First-principles data

| Crystal | Space group | Functional | Calculated band gap [eV] |
|---|---|---|---|
| In2CrVO6 | R3 | HSE06 | 2.54 |